Computed values

Task: estimate the r²SCAN with HSE06 band edges result for interstitial F (Fᵢ) in strontium magnesium fluoride (Cmc2₁, No. 36) (at the chemical potential limit most favorable to the defect).
Answer: formation energy (charge +1, Fermi level at VBM) 0.58 eV, formation energy (charge 0, Fermi level at VBM) 1.77 eV and formation energy (charge -1, Fermi level at VBM) 4.23 eV

Q: What does DFT-HSE06 give for ordered In₀.₂Ga₀.₈P₀.₂As₀.₈ (R3m, No. 160) (+1.5% (0001) biaxial strain, out-of-plane dimension fixed)?
A: The lowest optical-branch frequency at the BZ center (negative for an imaginary mode) is 41.87 cm-1.

Q: What does DFT-r2SCAN give for a randomly mixed alloy of Nb₀.₅Zr₀.₅C (Fm3̄m, No. 225)?
A: The ΔE_f is -0.83 eV/atom.

Task: estimate the r²SCAN shifted to the HSE06 gap result for Rb3Y3PuO8 (R-3m).
Answer: refractive index extrapolated to infinite wavelength 1.76, high-frequency relative permittivity 3.11, 589 nm refractive index 1.79, long-wavelength birefringence 0.105, Δn at 589 nm 0.116 and constringence 43

Q: What does r²SCAN+D3 give for N3S3F3 (R-3)?
A: The lattice energy (E_latt) is 75.1 kJ mol⁻¹.

Task: estimate the r²SCAN with spin–orbit coupling result for CuNi (P4/nmm, No. 129).
Answer: spin-only magnetisation 0.34 T

Q: What does DFT-PBEsol give for Zn₅Co₆Hf (Cmmm, No. 65)?
A: The ΔE_f is -0.09 eV/atom.

Task: estimate the DFT-r2SCAN result for Al₃Y₂La (P4/mmm, No. 123).
Answer: real dielectric function ε_1(633 nm) -3.6 and dielectric loss factor ε″ at 633 nm wavelength 30